Simulation summary

1. BaYLi2 in P4/mmm: DFT-PBEsol density of states within about 0.4 eV of the Fermi level 1.282 states/eV per atom, highest zone-centre vibration of the computed cell 288.5 cm⁻¹
2. orthorhombic titanium tantalum silicide Ti$_{5}$Ta$_{5}$Si$_{6}$ in Amm2, orthorhombic, neutral Ta-site vacancy (V$_\text{Ta}$) (next to 5 Si, 4 Ta and 6 Ti), 32 atoms per supercell: DFT-r2SCAN density of states within about 0.4 eV of the Fermi level 0.635 states/eV per atom
3. Ti2Co2Ni2GaAl in P-4m2: DFT-r2SCAN density of states within about 0.4 eV of the Fermi level 0.317 states/eV per atom, spin polarisation near the Fermi level 38.92 %, largest spin moment on one atom 1.413 μB
4. tetragonal Pd$_{7}$MgAs$_{2}$Te$_{2}$ in I4/mmm, tetragonal, Si substituting for As (Si$_\text{As}$), site fraction 1/4: DFT-PBEsol density of states within about 0.4 eV of the Fermi level 0.414 states/eV per atom